Calculated properties

hafnium platinum aluminum antimonide (Hf₂Pt₂AlSb) (space group I-42d, no. 122) | r2SCAN meta-GGA | electron effective mass: 0.80 mₑ
LaZn3Ge2 (space group C2/m) | r2SCAN meta-GGA | 4s-projected electron count per Ge site in the occupied bands: 1.5 | occupied Ge 4s band center relative to the Fermi level: -9.11 eV | 4p-projected electron count per Ge site in the occupied bands: 3.5 | occupied Ge 4p band center relative to the Fermi level: -3.48 eV
Zn4SSeTe2 (space group R3m) | DFT (PBEsol) | cell volume per atom: 24.3 Å³ per atom
La2CoRhSi4 (space group Amm2) | r2SCAN meta-GGA | mass per unit volume: 6.16 g/cc
barium terbium oxide (BaTb₂O₄) (space group Pnma, no. 62) | r2SCAN meta-GGA (remark: 4f levels left out) | calculated E_g (direct): 3.76 eV
NbO₄Sb (space group Pc, no. 7) | a learned potential, harmonic, on a structure that the potential relaxed and DFT didn't | minimum optical mode frequency at Γ from a machine-learning force field (MLFF, imaginary modes negative): 92 cm-1 | highest zone-centre mode wavenumber from an ML force field neglecting LO/TO splitting: 794 cm-1 | lowest cell-doubling zone-boundary phonon frequency (MLIP, imaginary modes shown as negative): 58 cm-1 | largest imaginary phonon frequency from a machine-learning potential (given as negative, 0 if none): 0 cm-1 | highest phonon wavenumber calculated with a machine-learning force field: 867 cm-1 | average vibrational frequency calculated with a machine-learned force field: 346 cm-1
C₇H₆P₂ (space group P2₁, no. 4) | HSE06+D3 | cell volume per atom: 12.3 Å³ per atom
stannite-type Cu₂HgSiTe₄, under 1 GPa | MACE-MPA-0 (machine-learned potential) | cell volume per atom: 28.5 Å³ per atom
Ge2OF5 (space group C2/m), electrons | HSE06 + SOC | Seebeck coefficient at 900 K and a carrier concentration of 1e+18 cm⁻³: -564 μV/K | Seebeck coefficient at 900 K and a carrier concentration of 1e+19 cm⁻³: -366 μV/K | Seebeck coefficient at 900 K and a carrier concentration of 1e+20 cm⁻³: -180 μV/K
intermetallic Zr₂Pd₅Pt (space group Pbam, no. 55) | r2SCAN meta-GGA | N_4d(E_F) of Zr in states/(eV·Zr atom): 0.54 | N_4d(E_F) of Pd in states/(eV·Pd atom): 0.054 | N_5d(E_F) of Pt in states/(eV·Pt atom): 0.042
monolayer PdS2 on Mg(0001) | r²SCAN+rVV10 (remark: the sheet didn't stay whole) | unrelaxed separation energy per unit area: 2.90 J/m² | equilibrium interlayer distance d_eq: 1.54 Å | WF of the contact: 3.82 eV | E_vac(with sheet) − E_vac(without sheet): 1.33 eV
SrLaMg2 (space group Fm-3m) | r2SCAN meta-GGA | electronic DOS at the Fermi energy: 0.91 per eV per atom
francium niobium fluoride (Fr₃NbF₈) (space group I-42m, no. 121) | r2SCAN meta-GGA | average net Bader charge per Fr atom: 0.95 e | average net Bader charge per Nb atom: 3.15 e | average net Bader charge per F atom: -0.75 e
Ta3W (space group Cmcm) | r2SCAN meta-GGA | σ_abs/V for a small spherical nanoparticle in water at λ = 400–700 nm: 15 μm²/μm³ | σ_abs/V for a small spherical nanoparticle in water at λ = 700–1350 nm: 5.7 μm²/μm³
Nb2PtZn (space group Pmmm) | r2SCAN meta-GGA | imaginary dielectric function ε_2 (interband only) at 0.5 eV: 81 | imaginary dielectric function ε_2 (interband only) at 0.75 eV: 52 | imaginary dielectric function ε_2 (interband only) at 1 eV: 31 | imaginary dielectric function ε_2 (interband only) at 1.25 eV: 27 | imaginary dielectric function ε_2 (interband only) at 1.5 eV: 25 | imaginary dielectric function ε_2 (interband only) at 2 eV: 22
CsAgAlF6 (space group Pnma) | HSE06 hybrid DFT | calculated E_g: 2.72 eV
Fm-3m Pd(110) on C2/m In2Si2O7(110) | r²SCAN+rVV10 | minimum interfacial distance: 2.16 Å | interface dipole: -0.529 eV
Ga2AlPSb2 (space group P3m1), -2% biaxial strain in the (10-10) plane | PET-OMat-S (machine-learned potential) | lowest zone-center optical phonon frequency (negative if imaginary): 38.18 cm-1
GeS₂Sr₂Te₂(0 1 0) slab (space group P2₁/m, no. 11) | r²SCAN+rVV10 | γ_surf: 0.46 J/m²
monoclinic O₂Zr (space group P2₁/c, no. 14), Tiᵢ defect | r²SCAN with HSE06 band edges | E_ZPL (electron capture, initial charge +4): 2.70 eV | reorganisation energy λ for electron capture by a centre of charge +4: 1.02 eV | ⟨ħω⟩ (e⁻ capture, initial q = +4): 65 meV | lower limit on the Huang–Rhys factor for electron capture by a center of charge +4: 15.6 | E_em (radiative e⁻ capture, initial charge +4): 1.68 eV
CuGe₄Se₃Te₂ (space group I4mm, no. 107), under 2 GPa | r2SCAN meta-GGA | cell volume per atom: 22.3 Å³ per atom
rubidium actinium tantalum oxide (RbAcTa₂O₇) (space group P4/mmm, no. 123) | r2SCAN meta-GGA | calculated E_g (direct): 3.10 eV | calculated fundamental gap including spin–orbit effects: 2.78 eV
INZn₂ (space group Pnma, no. 62) | r2SCAN meta-GGA | electron Fröhlich parameter α_e: 1.55 | e⁻ polaron binding energy: 29 meV | effective mass of the electron polaron: 0.26 mₑ | effective LO phonon energy ħω_LO: 19 meV
amorphous Si67La19Al14 oxynitride with 60% N | r²SCAN+rVV10 (remark: a learned potential made the glass) | harmonic vibrational heat capacity per unit mass at 100 K: 0.178 kJ/(kg K) | harmonic vibrational heat capacity per unit mass at 150 K: 0.288 kJ/(kg K) | harmonic vibrational heat capacity per unit mass at 200 K: 0.384 kJ/(kg K) | harmonic vibrational heat capacity per unit mass at 250 K: 0.465 kJ/(kg K) | harmonic vibrational heat capacity per unit mass at 300 K: 0.532 kJ/(kg K) | harmonic vibrational heat capacity per unit mass at 400 K: 0.630 kJ/(kg K)